CsGdHgSe3 (space group No. 63) was studied in HSE06+D3, where its spin moment of gadolinium equals 7.01 μB.

Ba2GdNbO6 (space group No. 87) was studied in BLYP, where its spin moment of gadolinium equals 6.78 μB.